compound	symmetry	method	B/G	longitudinal sound velocity [km/s]	shear wave velocity [km/s]	Debye sound velocity v_D [km/s]	θ_Debye [K]	amorphous limit of the lattice thermal conductivity [W/mK]
SrCa₂Sb₂	P3̄m1	r²SCAN+rVV10	1.80	3.94	2.23	2.48	224	0.43